Simulation summary

Within r²SCAN, La2AsN [R-3m] is found to have a unit cell volume (hexagonal axes, Z = 3) of 283.3 Å³.

Within rev-vdW-DF2, La2CaBa3N4 [Pm] is found to have a volume of the unit cell of 255.1 Å³ and a number of atoms in the cell of 10.

Within GGA-PBEsol, Cd4Y [Pmma] is found to have a unit-cell volume of 223.0 Å³ and a number of formula units Z of 2.

Tc7CN2 [P-6m2] was studied in r²SCAN, where its unit cell volume (Z = 1) equals 114.9 Å³.